Calculated properties

* sodalite-type Cd₄Al₆O₁₂Te: LDA computed maximum gap around the Fermi energy 2.474 eV, computed E_gap (HOMO-LUMO) 2.474 eV
* PbSnTe₂ (No. 160): r2SCAN+rVV10 vibrational free energy at 50 K 12 meV/atom, vibrational free energy at 100 K 2 meV/atom, vibrational free energy at 200 K -34 meV/atom, vibrational free energy at 298 K -83 meV/atom, vibrational free energy at 600 K -276 meV/atom, vibrational free energy at 1000 K -592 meV/atom
* ZnInGaSe₂S₂ (No. 1): r2SCAN (remark: signs depend on the cell's orientation) second-order NLO tensor element d13 1.66 pm/V, second-order NLO tensor element d12 -1.37 pm/V, second-order NLO tensor element d22 1.21 pm/V, second-order NLO tensor element d33 -1.09 pm/V
* CuInAl₄S₈ (No. 160): r2SCAN number of electrons in occupied 3d states per Cu atom 9.8, centre of gravity of the occupied Cu 3d states with respect to the top of the valence band -1.26 eV, number of electrons in occupied 5s states per In atom 0.9, centre of gravity of the occupied In 5s states with respect to the top of the valence band -6.83 eV, number of electrons in occupied 5p states per In atom 1.6, number of electrons in occupied 3p states per Al atom 1.6
* Sn₃Te₂I₂ (No. 12): PBEsol mean atomic volume 35.9 Å3/atom
* IrSbP (No. 14): PBEsol (remark: without LO-TO splitting) highest phonon wavenumber at q = 0 (without LO–TO splitting) 469 cm^-1
* Ir₄Be₃Zn (No. 123): r2SCAN enthalpy of formation -0.47 eV/atom
* K2NaAlP2 (Ibam): r2SCAN+rVV10 Na quadrupolar coupling constant C_Q (absolute value) 3.02 MHz, position of the highest-frequency peak in the sodium NQR spectrum 1.66 MHz, electric field gradient V_zz at Al -0.094 ×10²¹ V/m², Al quadrupolar asymmetry parameter η_Q 0.57, Al quadrupolar coupling constant C_Q (absolute value) 0.332 MHz, position of the highest-frequency peak in the aluminum NQR spectrum 0.094 MHz
* FeNi₂Pt₃ (No. 65): r2SCAN + spin-orbit coupling MAE per unit volume 2.24 MJ/m³, E_MAE 0.37 meV per magnetic atom, anisotropy field 6.2 T, dimensionless magnetic hardness (κ) 1.84, BH_max limit 164 kJ/m³, spin magnetization 0.91 T
* La₄MgPd₁₅ (No. 123): r2SCAN nearest-neighbour Mg–Pd distance 2.77 Å, closest Pd–Pd contact distance 2.77 Å, nearest-neighbour La–Pd distance 2.94 Å
* Ba₂Mg₁₂Sn₇ (No. 147): r2SCAN shifted to the HSE06 gap computed energy difference ΔE (absorption onset minus band gap) 0.47 eV, optical absorption edge at 10 μm⁻¹ (direct transitions only) 1.33 eV, direct-transition absorption coefficient α(589 nm) 70 per μm, η_max of an ideal 0.5 μm thick solar cell (direct transitions only) 0.3 %
* monoclinic La₂Ti₂O₇, point defect Tiᵢ: HSE06 zero-phonon line for hole capture in charge state +3 3.56 eV, d_FC (hole capture, initial charge state +3) 1.09 eV, mean phonon energy ħω for hole capture at q = +3 77 meV, Huang–Rhys factor S (lower bound, hole capture, q = +3) 14.2, classical nonradiative hole-trapping barrier (defect charge +3 before capture) 1.39 eV, luminescence peak if a centre of charge +3 captures a hole radiatively 2.46 eV
* K2Hg2HfI6 (C2/m): r2SCAN+rVV10 electric field gradient V_zz at K 0.91 ×10²¹ V/m², K quadrupolar asymmetry parameter η_Q 0.02, K quadrupolar coupling constant C_Q (absolute value) 1.33 MHz, position of the highest-frequency peak in the potassium NQR spectrum 0.663 MHz, electric field gradient V_zz at Hf -1.70 ×10²¹ V/m²
* GaSi3C3N (Pm), at 600 K: r2SCAN phonon frequency at which cumulative κ_lat reaches 50% of the total 117 cm^-1, phonon frequency at which cumulative κ_lat reaches 90% of the total 362 cm^-1
* Bi₂Co₂O₇ (No. 227): r2SCAN+U saturation magnetization 0.19 T
* RhOSe (No. 45): r2SCAN+rVV10 (remark: the magnetic order is undecided) site magnetic moment (max.) 0.36 μB, saturation magnetization 0.07 T, absolute value of the spin polarization at E_F 4 %, magnetic energy difference ΔE = E_other − E_FM (lowest-energy other order) 0.0 meV per magnetic atom